Calculated properties

According to DFT-PBE, CsW₂S₆ [Fd-3m] has a unit cell volume of 2008 Å³ and a number of atoms in the cell of 72. According to r2SCANh, Cu₁₆Zn₈Sn₇MoS₃₂ [Cm] has a unit cell volume (Z = 2) of 2527 Å³. At the hybrid DFT (HSE06) level, NaAgGeF₆ [P321] shows a unit cell volume (Z = 3) of 402.8 Å³. According to DFT (r2SCAN), AuBrF [Ibam] has a unit cell volume of 546.7 Å³, a number of formula units Z of 8 and a volume per atom of 22.78 Å³. According to DFT-PBEsol, Ca₂TlIO₆ [R3] has a unit cell volume (hexagonal axes) of 460.0 Å³, a number of atoms in the cell of 30 and a volume per atom of 15.33 Å³. At the AM05 level, RbBaP [P6₃/mmc] shows a unit cell volume (6 atoms) of 193.7 Å³. According to DFT (r2SCAN), ordered Mg₀.₂Cd₀.₈S [I-4m2] has a unit cell volume of 496.4 Å³ and a number of atoms in the cell of 20. According to r2SCAN+U, Rb₃Cr₄F₁₂ [R-3m] has a unit cell volume (hexagonal axes, 57 atoms) of 847.0 Å³.